Calculated properties

Formula & Space group & Case & Functional & Result & experimental value \\
\hline
monoclinic Ca$_{4}$LuO(BO$_{3}$)$_{3}$ & Cm, monoclinic & - & r2SCAN & mean atoms-in-molecules (AIM) charge on Ca 1.61 e; mean atoms-in-molecules (AIM) charge on Lu 2.24 e; mean atoms-in-molecules (AIM) charge on B 2.40 e; mean atoms-in-molecules (AIM) charge on O -1.59 e & - \\
cubic MgH$_{2}$ & Fm$\bar{3}$m, cubic & - & HSE06 & theoretical electronic band gap 0.0 eV & - \\
tetragonal Pd$_{4}$Pt$_{5}$Cu & P4/mmm, tetragonal & - & r2SCAN & logarithmic volume derivative of the magnetic moment 12.2; bulk modulus under hydrostatic loading 219 GPa & - \\
monoclinic ordered W$_{0.5}$Mo$_{0.5}$ & P2$_{1}$/m, monoclinic & - & RPA@r2SCAN & relative energy vs. the Cmmm polymorph 2.60 meV per atom & - \\
Li3AgO3 & P42/mnm & - & r2SCAN & distance to the convex hull 0.0 meV per atom; cohesive energy per atom 3.74 eV atom⁻¹; mass density 4.00 g/cm^3 & - \\
rhombohedral KPtF$_{6}$ & R$\bar{3}$, rhombohedral & - & r2SCAN & magnetic moment 0.1 μ_B/atom & - \\
tetragonal Cs$_{4}$OI$_{2}$ & I4/mmm, tetragonal & - & HSE06 & theoretical electronic band gap 2.0 eV & - \\
RhPSe & P21/c & - & r2SCAN & distance to the convex hull 22 meV per atom; cohesive energy per atom 4.52 eV atom⁻¹; mass density 6.91 g/cm^3 & RhPSe (pyrite type, P213): density = 7.26 g/cm³ (298 K, ordered, X-ray density) \\
NiTa2O6 & P42/mnm & at 600 K & r2SCAN+U & κ$_{L}$ 3.2 W/m·K; lattice thermal conductivity κ$_{pure}$ of isotopically pure material 3.2 W/m·K; polycrystalline lattice thermal conductivity (100 nm grain size) 2.8 W/m·K; thermal diffusivity α (lattice only) 0.94 mm²/s; constant-volume heat capacity 3.37 MJ/(m³ K); heat-capacity-weighted anharmonic linewidth (% of frequency) 7.4 & - \\
tetragonal LaAu$_{2}$InSn & P4/nmm, tetragonal & - & r2SCAN & CIE 1976 lightness 77; CIELAB red-green coordinate a* 2; CIE b* 1; metric chroma C*$_{ab}$ 2 & - \\
tetragonal Cs$_{3}$Nb$_{8}$O$_{12}$ & I4/mmm, tetragonal & (001) surface & r2SCAN & vacuum work function 0.7 eV & - \\
triclinic NbV$_{7}$Mo$_{4}$ & P$\bar{1}$, triclinic & - & r2SCAN & mean atoms-in-molecules (AIM) charge on Nb 0.04 e; mean atoms-in-molecules (AIM) charge on V 0.38 e; mean atoms-in-molecules (AIM) charge on Mo -0.67 e & - \\
rhombohedral Y$_{3}$In$_{3}$HfSe$_{8}$ & R$\bar{3}$m, rhombohedral & - & r2SCAN+rVV10 & bulk/shear modulus ratio 1.49; speed of longitudinal sound waves 3.59 km s⁻¹; sound velocity v$_{T}$ (shear mode) 2.14 km s⁻¹; average sound velocity 2.37 km s⁻¹; Debye temp. 230 K; glass limit of κ$_{lat}$ 0.47 W/m·K & - \\
tetragonal NiAuZn$_{6}$ & P4/mmm, tetragonal & neutral vacant Zn site (VZn) (next to 4 Ni and 8 Zn), 32-atom simulation cell & r2SCAN & average outward movement of the atoms coordinating the defect site -0.086 angstrom; largest displacement magnitude among host-lattice atoms 0.241 angstrom & - \\
monoclinic YBiO$_{4}$ & C2/c, monoclinic & - & MACE-MPA-0+D3(BJ) (machine-learned potential) & volume per atom 13 Å³ per atom & - \\
triclinic TaTeO$_{5}$ & P1, triclinic & - & HSE06 & theoretical electronic band gap 3.5 eV & - \\